When F-43m ZnTe(111)A on P-3c1 Mg4Ta2O9(0001), fit 2 is calculated with r2SCAN+rVV10 with HSE06 band edges, the valence offset (film less substrate) is 2.98 eV and the conduction offset (film less substrate) is -0.869 eV.
We ran r²SCAN on NiFeMo [C2/m, no. 12] (remark: metallic, and in good metals electrons carry most of the heat) and found that its bulk over shear modulus is 3.24, its longitudinal sound speed is 5.74 km/s, its transverse sound speed is 2.69 km/s, its mean sound speed is 3.02 km/s, its Debye temperature is 388 K and its minimum lattice thermal conductivity is 1.1 W/(m K).
We ran r2SCAN+rVV10 on HfIr3(100) [Pm-3m]/Ti3AlN(100) [Pm-3m] and found that its work of separation is 7.27 J/m², its shortest distance across is 2.56 Å and its contact potential is 1.05 eV.
We ran r2SCAN+rVV10 on Pu2CrK2Se6 [C2/m, no. 12] and found that its calculated band gap is 0.00 eV.
When Fd-3m ZnAl2S4(100) on R-3c Al2O3(01-12) is calculated with r2SCAN+rVV10 with HSE06 band edges, the valence offset (film less substrate) is 2.32 eV and the conduction offset (film less substrate) is -2.47 eV.
When Al(SO4)(OH) [C2/c] is calculated with r2SCAN shifted to the HSE06 gap, the refractive index at long wavelengths is 1.61, the electronic permittivity is 2.60, the refractive index at 589 nm is 1.62, the birefringence at long wavelengths is 0.031, the birefringence at 589 nm is 0.031 and the Abbe number is 96.
We ran r2SCAN shifted to the HSE06 gap on La2BaO4 [Cmcm, no. 63] and found that its refractive index at long wavelengths is 1.97, its electronic permittivity is 3.90, its refractive index at 589 nm is 2.01, its birefringence at long wavelengths is 0.051, its birefringence at 589 nm is 0.057 and its Abbe number is 35.
When Bi2ZnTi9 [P4/mmm, no. 123] is calculated with r²SCAN, the net magnetic moment is 0.00 μB/atom.
We ran HSE on C8H9I3O2Te [P-1, no. 2] and found that its calculated band gap is 2.20 eV.
Experimentally, Na2SiO2(OH)2·4H2O (P-1) has a density of 1.75 g/cm³ (triclinic). We ran r2SCAN+rVV10 on Na2SiO2(OH)2·4H2O [P-1, no. 2] and found that its energy above hull is 3 meV/atom, its cohesive energy is 4.05 eV/atom and its density is 1.82 g/cm³.
When a random alloy of Cd0.25Zn0.75S [P63mc] is calculated with r2SCAN+rVV10, the mean nearest neighbour distances (Cd–S) is 2.51 Å and the mean nearest neighbour distances (Zn–S) is 2.34 Å.
When MoTiSnSe6 [P3m1, no. 156] is calculated with r2SCAN+rVV10 (remark: doubtful), the lattice constant c is 18.43 Å.